AgAu4Zn7 [#2] was studied in DFT-r2SCAN, where its resistivity times mean free path along worst axis equals 17.3 ×10⁻¹⁶ Ω m².

Within r2SCAN+rVV10, RbTlGeOS2 [#12] is found to have a formation energy of -1.12 eV per atom.